DFT (PBE) gives SnGe5N8 in F-43m a volume of the unit cell of 606.8 Å³ and a number of formula units Z of 4.